{"compound": "orthorhombic La6CuAg5", "space_group": "Cmmm, #65", "method": "r²SCAN", "dip position in the reflection spectrum [nm]": 580, "dip reflectivity R_dip [%]": 49}
{"compound": "tetragonal La2YRh4Sn3", "space_group": "P-4m2, #115", "method": "r²SCAN", "dip position in the reflection spectrum [nm]": 660, "dip reflectivity R_dip [%]": 46}
{"compound": "tetragonal Sc5BSe4", "space_group": "I4/m, #87", "method": "r²SCAN", "dip position in the reflection spectrum [nm]": 410, "dip reflectivity R_dip [%]": 25}
{"compound": "tetragonal CaGaSi", "space_group": "I4_1md, #109", "method": "r²SCAN", "dip position in the reflection spectrum [nm]": 620, "dip reflectivity R_dip [%]": 37}
{"compound": "La2CdIn", "space_group": "Fm-3m", "method": "r²SCAN", "dip position in the reflection spectrum [nm]": 410, "dip reflectivity R_dip [%]": 50}
{"compound": "cubic Sc6Al2N", "space_group": "Fm-3m, #225", "method": "r²SCAN", "dip position in the reflection spectrum [nm]": 550, "dip reflectivity R_dip [%]": 46}
{"compound": "orthorhombic Sc3RuIr2Ge3", "space_group": "Amm2, #38", "method": "r²SCAN", "dip position in the reflection spectrum [nm]": 560, "dip reflectivity R_dip [%]": 40}
{"compound": "TbMg2", "space_group": "P63/mmc", "method": "r²SCAN", "dip position in the reflection spectrum [nm]": 550, "dip reflectivity R_dip [%]": 47}
{"compound": "monoclinic YAuZn11", "space_group": "C2/m, #12", "method": "r²SCAN", "dip position in the reflection spectrum [nm]": 580, "dip reflectivity R_dip [%]": 62}
{"compound": "La2Pd3ZnP4", "space_group": "P-4m2", "method": "r²SCAN", "dip position in the reflection spectrum [nm]": 660, "dip reflectivity R_dip [%]": 41}
{"compound": "cubic TiNiPtAl", "space_group": "F-43m, #216", "method": "r²SCAN", "dip position in the reflection spectrum [nm]": 660, "dip reflectivity R_dip [%]": 38}
{"compound": "monoclinic BaIn4", "space_group": "C2/m, #12", "method": "r²SCAN", "dip position in the reflection spectrum [nm]": 620, "dip reflectivity R_dip [%]": 60}